Calculated properties

* tetragonal Zr2MoIn in P4/mmm: r²SCAN conventional cell volume (Z = 1) 81.80 Å³
* triclinic CrV3O6 in P1: r2SCAN+U unit-cell volume (10 atoms) 100.4 Å³
* monoclinic ZnB12O14(OH)10 in P2_1/c: HSE06 volume of the unit cell (Z = 2) 852.6 Å³
* triclinic CuZn3AlS5 in P1: r2SCAN+rVV10 conventional cell volume 378.2 Å³, number of atoms in the cell 20
* orthorhombic Ag2GeTe3 in Imm2: HSE06 unit-cell volume 378.6 Å³, number of atoms in the cell 12
* rhombohedral AgCuAl2 in R3m: EAM (force field) (remark: doubtful: it relaxed to a cell whose proportions differ from the given one's by over 8%) conventional cell volume (hexagonal axes, 12 atoms) 188.3 Å³, volume per atom 15.69 Å³
* Ti3Rh3Pt3Cu2Pd in P-1: r²SCAN cell volume 168.8 Å³, number of atoms in the cell 12
* cubic indium monoiodide in Fm-3m: r2SCAN+rVV10 volume of the conventional unit cell (8 atoms) 325.8 Å³
* orthorhombic CdSiN2 in Pna2_1: HSE06 unit-cell volume (16 atoms) 188.8 Å³
* orthorhombic LuCu2ScS4 in Pmc2_1: r²SCAN unit cell volume (Z = 2) 302.7 Å³, volume per atom 18.92 Å³
* NaAlSe2 in I-42d: HSE06 unit cell volume (16 atoms) 421.9 Å³, volume per atom 26.37 Å³
* monoclinic Na3Ba2Th3F18 in Cm: r2SCAN+rVV10 unit-cell volume (Z = 4) 1583 Å³, volume per atom 15.22 Å³
* B3 aluminum monophosphide: SevenNet-0 (machine-learned potential) volume of the unit cell (Z = 4) 166.7 Å³, volume per atom 20.84 Å³
* cubic YMn3Al4O12 in Im-3: r²SCAN (remark: not the ground state) unit-cell volume (Z = 2) 368.1 Å³, volume per atom 9.203 Å³
* CsAlTe2 in C2/c: SCAN conventional cell volume 662.2 Å³, number of formula units Z 4
* TiZr3O8 in C222: r²SCAN unit cell volume 326.4 Å³, number of atoms in the cell 24
* Ba2AlGa3O8 in P1: PBEsol cell volume V 215.3 Å³, number of formula units Z 1
* hexagonal ReWTe4 in P-6m2: optB88-vdW cell volume V (6 atoms) 162.6 Å³, volume per atom 27.09 Å³
* Sc3HfCu4 in R-3m: r²SCAN volume of the unit cell (hexagonal axes) 405.4 Å³, number of atoms in the cell 24
* triclinic C8H10N14O4 in P-1: r2SCAN+rVV10 cell volume 341.3 Å³, number of formula units Z 1
* Zn4AsNCl2 in I-4: r²SCAN volume of the conventional unit cell 316.8 Å³, number of formula units Z 2, volume per atom 19.80 Å³
* senarmontite (diantimony trioxide): PBE+D3 cell volume V (Z = 16) 1372 Å³, volume per atom 17.15 Å³
* orthorhombic CrTaO2S2 in Cmmm: PBE volume of the unit cell 174.7 Å³, number of atoms in the cell 12
* orthorhombic K2HfSeS2 in Cmcm: r2SCAN+rVV10 volume of the conventional unit cell 690.0 Å³, number of atoms in the cell 24